Q: What does DFT (r2SCAN) give for Ag7Mg2SbSn2 in Cmmm, #65?
A: The mean Bader atomic volume of magnesium is 6.7 Å³, the mean Bader atomic volume of silver is 21.4 Å³, the mean Bader atomic volume of tin is 28.1 Å³ and the mean Bader atomic volume of antimony is 23.5 Å³.

Task: estimate the r2SCAN+U result for melilite-type CoK2O7V2.
Answer: mean Bader atomic volume of potassium 20.0 Å³, mean Bader atomic volume of cobalt 11.9 Å³, mean Bader atomic volume of vanadium 7.7 Å³ and mean Bader atomic volume of oxygen 18.2 Å³

Task: estimate the DFT (r2SCAN) result for SrIr2B2 in Fddd.
Answer: mean Bader atomic volume of strontium 16.8 Å³, mean Bader atomic volume of iridium 20.8 Å³ and mean Bader atomic volume of boron 9.1 Å³

Q: What does r2SCAN+rVV10 give for AmBr6Fr2Na in Fm-3m, #225?
A: The mean Bader atomic volume of francium is 45.5 Å³, the mean Bader atomic volume of sodium is 8.9 Å³, the mean Bader atomic volume of americium is 20.2 Å³ and the mean Bader atomic volume of bromine is 41.2 Å³.

Task: estimate the DFT (r2SCAN) result for Cu2SSeTeZr in C2/m, #12.
Answer: mean Bader atomic volume of copper 14.3 Å³, mean Bader atomic volume of zirconium 13.7 Å³, mean Bader atomic volume of tellurium 32.2 Å³, mean Bader atomic volume of selenium 28.6 Å³ and mean Bader atomic volume of sulfur 24.2 Å³

Q: What does DFT (r2SCAN) give for In12Mg3Zn in P4/mmm, #123?
A: The mean Bader atomic volume of magnesium is 8.5 Å³, the mean Bader atomic volume of zinc is 20.0 Å³ and the mean Bader atomic volume of indium is 28.3 Å³.

Q: What does DFT (r2SCAN) give for CuZn2Zr3 in P4/mmm, #123?
A: The mean Bader atomic volume of zirconium is 16.6 Å³, the mean Bader atomic volume of copper is 18.9 Å³ and the mean Bader atomic volume of zinc is 19.7 Å³.

Q: What does DFT (r2SCAN) give for F3In in Pnma, #62?
A: The mean Bader atomic volume of indium is 11.1 Å³ and the mean Bader atomic volume of fluorine is 16.3 Å³.